{"formula": "ordered Sr0.5Ca2.5Zn2", "sg": "P4/mmm", "xc": "r2SCAN meta-GGA", "states at the Fermi level [per eV per atom]": 0.75}
{"formula": "Ac3Al4Sn2", "sg": "C2/m", "xc": "r2SCAN meta-GGA", "states at the Fermi level [per eV per atom]": 0.32}
{"formula": "Ga4InIr3Sr2", "sg": "P-4m2", "xc": "r2SCAN meta-GGA", "states at the Fermi level [per eV per atom]": 0.46}
{"formula": "Au4Ti", "sg": "I4/m", "xc": "r2SCAN meta-GGA", "states at the Fermi level [per eV per atom]": 0.38}
{"formula": "La4Pd12Sn", "sg": "Im-3m", "xc": "r2SCAN meta-GGA", "states at the Fermi level [per eV per atom]": 0.30}
{"formula": "SrCuAl2", "sg": "R3m", "xc": "r2SCAN meta-GGA", "states at the Fermi level [per eV per atom]": 0.38}
{"formula": "Al4BaGa2", "sg": "Cmmm", "xc": "r2SCAN meta-GGA", "states at the Fermi level [per eV per atom]": 0.30}
{"formula": "Cu3Ga8Y3", "sg": "C2/m", "xc": "r2SCAN meta-GGA", "states at the Fermi level [per eV per atom]": 0.35}
{"formula": "Ca2Au2ZnIn3", "sg": "Cm", "xc": "r2SCAN meta-GGA", "states at the Fermi level [per eV per atom]": 0.36}
{"formula": "PdTe5Y6", "sg": "C2/m", "xc": "r2SCAN+rVV10", "states at the Fermi level [per eV per atom]": 0.32}
{"formula": "Bi5In4Mg3", "sg": "C2/m", "xc": "r2SCAN+rVV10", "states at the Fermi level [per eV per atom]": 0.34}
{"formula": "Cu4Ho3Sn4", "sg": "Immm", "xc": "r2SCAN meta-GGA", "states at the Fermi level [per eV per atom]": 0.19}
{"formula": "AsBiNi", "sg": "Pmn21", "xc": "r2SCAN meta-GGA", "states at the Fermi level [per eV per atom]": 0.47}
{"formula": "B6Nb4Ti", "sg": "Cmmm", "xc": "r2SCAN meta-GGA", "states at the Fermi level [per eV per atom]": 0.20}
{"formula": "Mg3Pd4Sn", "sg": "I4/mmm", "xc": "r2SCAN meta-GGA", "states at the Fermi level [per eV per atom]": 0.36}
{"formula": "U3Si2 (triuranium disilicide)", "sg": "P4/mbm", "xc": "r2SCAN meta-GGA", "states at the Fermi level [per eV per atom]": 1.19}
{"formula": "Pd3CdH", "sg": "Pm-3m", "xc": "r2SCAN meta-GGA", "states at the Fermi level [per eV per atom]": 0.55}
{"formula": "Ag3In", "sg": "Pmm2", "xc": "r2SCAN meta-GGA", "states at the Fermi level [per eV per atom]": 0.28}
{"formula": "Cu2InLa2", "sg": "Pbam", "xc": "r2SCAN meta-GGA", "states at the Fermi level [per eV per atom]": 0.80}
{"formula": "Ag2Cu3Pd6", "sg": "R-3m", "xc": "r2SCAN meta-GGA", "states at the Fermi level [per eV per atom]": 0.56}
{"formula": "Ca2PdSi2", "sg": "C2/m", "xc": "r2SCAN meta-GGA", "states at the Fermi level [per eV per atom]": 0.40}
{"formula": "CoGeLaSi2", "sg": "I4mm", "xc": "r2SCAN meta-GGA", "states at the Fermi level [per eV per atom]": 0.36}
{"formula": "Mg6MnRh5", "sg": "Cmmm", "xc": "r2SCAN meta-GGA", "states at the Fermi level [per eV per atom]": 0.33}
{"formula": "LaNi3P2", "sg": "C2/m", "xc": "r2SCAN meta-GGA", "states at the Fermi level [per eV per atom]": 0.75}